Simulation summary

Within r2SCAN+rVV10, La3AsTe2 (space group P-3m1) is found to have an energy above the ground-state hull of 8 meV per atom, an energy of cohesion of 5.34 eV atom⁻¹, an electronic DOS g(EF) of 0.50 per eV per atom, a γ_band of 7.02 mJ/(mol K²), a mass density of 6.41 g/cc and a DFT+SOC formation energy of -1.875 eV atom⁻¹.
Within PBEsol+DMFT, Nb₃Au (space group Pm-3n) is found to have a Sommerfeld constant of 21.344 mJ/(mol K²). In experiments on Nb3Au (Pm-3n), the Sommerfeld coefficient is 22.84 mJ/(mol K²) (A15).
InSn₂Sb (space group I-42d) was studied in r2SCAN+rVV10, where its energy above the ground-state hull equals 114 meV per atom, its energy of cohesion equals 3.08 eV atom⁻¹, its electronic DOS g(EF) equals 0.015 per eV per atom, its γ_band equals 0.12 mJ/(mol K²), its mass density equals 5.59 g/cc and its DFT+SOC formation energy equals 0.012 eV atom⁻¹.
Within PBEsol+DMFT, ZrTi3Te8 (space group R-3m) (-1.5% uniaxial strain along [1-100]) is found to have a Sommerfeld constant of 9.76 mJ/(mol K²).
LaBO3 (space group Pnma) was studied in r2SCAN+rVV10, quasi-harmonic to first order, at constant pressure, with the electrons' part, if any, where its heat capacity at constant pressure at room temperature (r2SCAN) equals 85.0 J/(mol K).
Within r2SCAN, Ti8Nb2Rh (space group C2/m) is found to have an energy above the ground-state hull of 39 meV per atom, an energy of cohesion of 5.21 eV atom⁻¹, an electronic DOS g(EF) of 1.01 per eV per atom, a γ_band of 26.2 mJ/(mol K²) and a mass density of 6.01 g/cc.
AgSn₅Sb₄ (space group I4/mmm) was studied in r2SCAN+rVV10, where its energy above the ground-state hull equals 76 meV per atom, its energy of cohesion equals 3.10 eV atom⁻¹, its electronic DOS g(EF) equals 0.46 per eV per atom, its γ_band equals 10.8 mJ/(mol K²), its mass density equals 7.18 g/cc and its DFT+SOC formation energy equals 0.066 eV atom⁻¹.
Within r2SCAN, PdZnInGa (space group Cm) is found to have an energy above the ground-state hull of 96 meV per atom, an energy of cohesion of 2.98 eV atom⁻¹, an electronic DOS g(EF) of 0.25 per eV per atom, a γ_band of 2.36 mJ/(mol K²) and a mass density of 8.34 g/cc.
MnPt₆Cu (space group P4/mmm) was studied in r2SCAN, where its energy above the ground-state hull equals 1 meV per atom, its energy of cohesion equals 5.48 eV atom⁻¹, its electronic DOS g(EF) equals 0.81 per eV per atom, its γ_band equals 15.20 mJ/(mol K²), its mass density equals 18.22 g/cc and its DFT+SOC formation energy equals -0.307 eV atom⁻¹.
Within r2SCAN, BaSn (space group Cmcm) is found to have an isochoric heat capacity CV at T = 50 K of 31.8 J/(mol K), an isochoric heat capacity CV at T = 100 K of 44.0 J/(mol K), an isochoric heat capacity CV at T = 200 K of 48.2 J/(mol K), an isochoric heat capacity CV at T = 298 K of 49.2 J/(mol K), an isochoric heat capacity CV at T = 600 K of 49.8 J/(mol K) and an isochoric heat capacity CV at T = 1000 K of 49.8 J/(mol K).
paramontroseite vanadium dioxide (VO2) (+1% uniaxial deformation along [001]) was studied in PBEsol+DMFT, where its Sommerfeld constant equals 27.534 mJ/(mol K²).
Ti₅B₂Se (space group I4/mcm) was studied in r2SCAN, where its energy above the ground-state hull equals 28 meV per atom, its energy of cohesion equals 5.56 eV atom⁻¹, its electronic DOS g(EF) equals 0.70 per eV per atom, its γ_band equals 13.20 mJ/(mol K²) and its mass density equals 5.32 g/cc.
B2 rhodium aluminide (RhAl) was studied in PBEsol+DMFT, where its Sommerfeld constant equals 1.188 mJ/(mol K²).
Pd-substituted AuAl (1 of 12 Au sites) was studied in r2SCAN, where its ΔV/V on formation from the elements equals 2.79 %, its enthalpy of formation equals -0.443 eV/atom and its energy above the convex hull of competing phases equals 0.0057 eV/atom.
Within r2SCAN, CaGaB₃O₇ (space group Cmme) is found to have an isochoric heat capacity CV at T = 50 K of 13 J/(mol K), an isochoric heat capacity CV at T = 100 K of 50 J/(mol K), an isochoric heat capacity CV at T = 200 K of 118 J/(mol K), an isochoric heat capacity CV at T = 298 K of 170 J/(mol K), an isochoric heat capacity CV at T = 600 K of 248 J/(mol K) and an isochoric heat capacity CV at T = 1000 K of 278 J/(mol K).
Within r2SCAN, Hf6BP2 (space group P-62m) is found to have an energy above the ground-state hull of 34 meV per atom, an energy of cohesion of 6.58 eV atom⁻¹, an electronic DOS g(EF) of 0.22 per eV per atom, a γ_band of 4.68 mJ/(mol K²), a mass density of 12.32 g/cc and a DFT+SOC formation energy of -0.903 eV atom⁻¹.
NiSi2 (space group Fm-3m) was studied in PBEsol+DMFT, where its Sommerfeld constant equals 2.109 mJ/(mol K²).
Within PBEsol+DMFT, LaY₂Co₄Ga₂ (space group C2/m) is found to have a Sommerfeld constant of 37.224 mJ/(mol K²).
Ni₃PtSi₄ (space group P2₁/m) was studied in r2SCAN, where its vibrational entropy at 50 K equals 11.2 J/(mol K), its vibrational entropy at 100 K equals 49.6 J/(mol K), its vibrational entropy at 200 K equals 133.6 J/(mol K), its vibrational entropy at 298 K equals 199.2 J/(mol K), its vibrational entropy at 600 K equals 329.6 J/(mol K) and its vibrational entropy at 1000 K equals 428.8 J/(mol K).
Ba₄La₃YTe₈ (space group R-3m) was studied in r2SCAN+rVV10, where its energy above the ground-state hull equals 32 meV per atom, its energy of cohesion equals 4.79 eV atom⁻¹, its electronic DOS g(EF) equals 0.48 per eV per atom, its γ_band equals 18.1 mJ/(mol K²), its mass density equals 5.83 g/cc and its DFT+SOC formation energy equals -1.906 eV atom⁻¹.
SrGaGe (space group Imm2) was studied in r2SCAN, where its energy above the ground-state hull equals 20 meV per atom, its energy of cohesion equals 3.45 eV atom⁻¹, its electronic DOS g(EF) equals 0.37 per eV per atom, its γ_band equals 2.61 mJ/(mol K²) and its mass density equals 5.12 g/cc.
Ca2LaScSe4 (space group P2/m) was studied in r2SCAN+rVV10, where its energy above the ground-state hull equals 88 meV per atom, its energy of cohesion equals 5.08 eV atom⁻¹, its electronic DOS g(EF) equals 0.47 per eV per atom, its γ_band equals 8.88 mJ/(mol K²) and its mass density equals 4.84 g/cc.
MnHfTe₄ (space group P2/m) was studied in r2SCAN+rVV10, where its energy above the ground-state hull equals 50 meV per atom, its energy of cohesion equals 4.01 eV atom⁻¹, its electronic DOS g(EF) equals 0.44 per eV per atom, its γ_band equals 6.30 mJ/(mol K²), its mass density equals 7.12 g/cc and its DFT+SOC formation energy equals -0.649 eV atom⁻¹.
Within r2SCAN, cubic Laves phase CaPd₂ is found to have an isochoric heat capacity CV at T = 50 K of 27.6 J/(mol K), an isochoric heat capacity CV at T = 100 K of 53.7 J/(mol K), an isochoric heat capacity CV at T = 200 K of 68.4 J/(mol K), an isochoric heat capacity CV at T = 298 K of 71.7 J/(mol K), an isochoric heat capacity CV at T = 600 K of 74.1 J/(mol K) and an isochoric heat capacity CV at T = 1000 K of 74.4 J/(mol K).